BaScPuO6 (P-31c); r2SCAN shifted to the HSE06 gap; static index of refraction (electronic only) 2.07; optical dielectric constant 4.28; n at 589 nm 2.16; double refraction at long wavelengths 0.144; optical birefringence at 589 nm 0.170; νd 14